DFT results

formula & method & net magnetic moment μ [μB/atom] \\
\hline
pyrite-type PdN2 & r²SCAN & 0.00 \\